Task: estimate the r²SCAN result for the neutral V_Ga defect in ScPdPtGa (F-43m, #216) (Ga-rich).
Answer: unrelaxed formation energy E_f 2.21 eV

Task: estimate the r²SCAN result for the neutral V_O defect in Ba2B10O17 (P-1, #2) (site 2i at 0.35 0.4 0.47, O-rich).
Answer: unrelaxed formation energy E_f 6.96 eV and variation of the total magnetic moment 0.0 Bohr magnetons

Task: estimate the r²SCAN result for the neutral v_V defect in TiV3N4 (Pm-3m, #221) (V-rich).
Answer: unrelaxed formation energy E_f 2.97 eV and variation of the total magnetic moment 0.2 Bohr magnetons

Q: What does r²SCAN give for the neutral V_Al defect in D022 titanium trialuminide (site 2b at 0 0 0.5, Al-rich)?
A: The unrelaxed formation energy E_f is 2.59 eV.

Q: What does r²SCAN give for a neutral Fe vacancy in Hf4FeIr3 (I4/mmm) (Fe-rich)?
A: The unrelaxed formation energy E_f is 0.44 eV and the variation of the total magnetic moment is -2.3 Bohr magnetons.